First-principles data

Crystal & Space group & Theory & DOS at E_F [per eV per atom] \\
\hline
Ta₂MoPt & P4/mmm, No. 123 & r2SCAN & 0.77 \\
Mg2Ge & Pnma & r2SCAN & 0.11 \\
La₃CuAg & Cmcm, No. 63 & r2SCAN & 0.89 \\
ZrMnRh₄Zn₂ & P4/mmm, No. 123 & r2SCAN & 0.46 \\
CaZn₆Si₂ & P4/mmm, No. 123 & r2SCAN & 0.24 \\
Y₅Ir₂Ge & I4/mcm, No. 140 & r2SCAN & 0.90 \\
CaScPt2Zn2 & P-3m1 & r2SCAN & 0.67 \\
CrRhPt₄ & Fddd, No. 70 & r2SCAN & 1.38 \\